Calculated properties

Task: estimate the r²SCAN result for the (001) surface of strontium scandate (SrSc<sub>2</sub>O<sub>4</sub>) (Pnma, orthorhombic).
Answer: surface energy 1.21 J/m2

Task: estimate the r²SCAN result for an ordered Ga<sub>0.2</sub>Al<sub>0.8</sub>N(10-10) slab (P3m1, trigonal).
Answer: surface energy 2.30 J/m2

Q: What does r²SCAN+rVV10 give for a HoRbBr<sub>4</sub>(100) slab (C2/c, monoclinic)?
A: The surface energy is 0.10 J/m2.

Task: estimate the HSE06 result for an Au<sub>2</sub>Ca<sub>2</sub>Ba(100) slab (I4/mmm, tetragonal) (4.8 Å slab) (remark: doubtful: it includes the strain energy of another functional's geometry).
Answer: surface energy 0.41 J/m2

Q: What does r²SCAN+rVV10 give for an orthorhombic strontium hydride(100) slab?
A: The surface energy is 0.64 J/m2.

Q: What does r²SCAN give for a FeZnBa<sub>2</sub>LiN<sub>3</sub>(100) slab (Cc, monoclinic) (remark: may be polar)?
A: The surface energy is 0.60 J/m2.

Task: estimate the r²SCAN result for a Be<sub>2</sub>Mo<sub>2</sub>Ta(101) slab (P4/mbm, tetragonal).
Answer: surface energy 3.57 J/m2

Task: estimate the r²SCAN result for a Hf<sub>4</sub>N<sub>3</sub>(001) slab (C2/m, monoclinic).
Answer: surface energy 2.08 J/m2

Q: What does r²SCAN give for a CuPd<sub>2</sub>CoGe<sub>2</sub>(120) slab (Pmn2<sub>1</sub>, orthorhombic) (without spin polarization)?
A: The surface energy is 1.23 J/m2.

Task: estimate the r²SCAN+rVV10 result for an AlNa<sub>3</sub>K<sub>6</sub>Sb<sub>4</sub>(10-12) slab (P6<sub>3</sub>/mmc, hexagonal) (terminated by a half layer of K, with Sb beneath).
Answer: surface energy 0.39 J/m2

Task: estimate the r²SCAN result for a beta-NaFeO2-type lithium thiogallate(120) slab.
Answer: surface energy 0.56 J/m2

Task: estimate the r²SCAN+rVV10 result for a C<sub>10</sub>H<sub>18</sub>MnN<sub>2</sub>O<sub>8</sub>(010) slab (P2<sub>1</sub>/c, monoclinic) (terminated by 2 H (out of 3 H), with CH (out of CH<sub>2</sub>O), H, HN, CH, HO (out of CH<sub>2</sub>O), CO, H (out of 3 H) and CO<sub>2</sub> beneath).
Answer: surface energy 0.22 J/m2